When BaRuGe (P4/nmm) is calculated with r2SCAN+rVV10, the energy above hull is 12 meV/atom, the cohesive energy is 4.83 eV/atom, the states at Fermi level is 0.41 per eV per atom, the unenhanced Sommerfeld coefficient is 2.91 mJ/(mol K²) and the density is 6.82 g/cm³.